Sc4CuRuAg4 in Cmmm; HSE06 (remark: doubtful: the cell and its end members may not have kept one structure); energy of mixing from Sc2RuAg2 and Sc2CuAg2 in the I4/mmm structure: 14.42 meV/atom